Calculated properties

Within HSE06 hybrid DFT, the In-Cl pair (InCd–ClTe) in zinc-blende cadmium telluride is found to have a net spin moment (charge +2) of 0 μB and a net spin moment (charge 0) of 0 μB.

Within HSE06 hybrid DFT, the vacancy-Cl pair (VSe–ClSe) in zinc-blende ZnSe (space group F4̄3m, No. 216) (remark: the host may rearrange around Cl_Se–v_Se(-1)) is found to have a net spin moment (charge -1) of 0 μB.

The O-B pair (Oᵢ–B_Si) in beta-silicon nitride was studied in HSE06 hybrid DFT (remark: B_Si–O_i can rearrange into a lower defect), where its net spin moment (charge -1) equals 0 μB.

Within HSE06 hybrid DFT, Sr on Hf's site next to Sr on Hf's site in HfO2 (space group Pca21) is found to have a net spin moment (charge 0) of 2 μB, a net spin moment (charge -1) of 1 μB, a net spin moment (charge -2) of 0 μB and a net spin moment (charge -4) of 0 μB.

The H-N pair (Hᵢ–N_B) in h-boron nitride (space group P6₃/mmc, No. 194) was studied in HSE06 hybrid DFT (remark: the host may rearrange around N_B–H_i(-1)), where its net spin moment (charge -1) equals 0 μB.

Within HSE06 hybrid DFT, Si on Hf's site next to a vacancy of Hf in HfZrO4 (space group Pc) (an ordered alloy) (remark: Si_Hf–v_Hf(+1) can rearrange into a lower defect; the host may rearrange around Si_Hf–v_Hf(+1); a lower state of Si_Hf–v_Hf(+1) may be missing) is found to have a net spin moment (charge +1) of 1 μB.

The F-P pair (Fᵢ–P_C) in 4H-silicon carbide (space group P6₃mc, No. 186) was studied in HSE06 hybrid DFT, where its net spin moment (charge 0) equals 0 μB.

Within HSE06 hybrid DFT, the Zn-Si pair (ZnGa–SiSb) in zinc-blende gallium antimonide (space group F4̄3m, No. 216) is found to have a net spin moment (charge -2) of 0 μB.

The H-C pair (Hᵢ–C_S) in tungstenite (tungsten disulfide) (space group P6₃/mmc, No. 194) was studied in HSE06 hybrid DFT, where its net spin moment (charge -1) equals 0 μB.

The vacancy-Mg pair (VLa–MgAl) in rhombohedral lanthanum aluminate was studied in HSE06 hybrid DFT (remark: the host may rearrange around Mg_Al–v_La(+1); a lower state of Mg_Al–v_La(+1) may be missing), where its net spin moment (charge +1) equals 1 μB.

Within HSE06 hybrid DFT, the N-F pair (NO–FO) in rock-salt magnesium oxide (remark: F_O–N_O(+4) may not be converged) is found to have a net spin moment (charge +4) of 0 μB.

Within HSE06 hybrid DFT, the Sb-C pair (SbSi–CSi) in c-silicon is found to have a net spin moment (charge +1) of 0 μB, a net spin moment (charge 0) of 1 μB and a net spin moment (charge -1) of 0 μB.